## AgNb3Se6 [P63/mcm]
DFT-HSE06 results
theoretical E_gap: 0.00 eV

## Fr2NaGaCl5F [#107]
DFT-PBEsol results
remark: doubtful: the cell and its end members may not have kept one structure
excess enthalpy over a mechanical mixture of Fm-3m Fr2NaGaF6 and Fm-3m Fr2NaGaCl6: 12.78 meV atom⁻¹

## Co2PdTe4 [#227]
DFT-HSE06 results
theoretical E_gap: 0.00 eV

## C12H12FeO6 [#14]
r2SCAN+rVV10 results
bulk modulus K: 32 GPa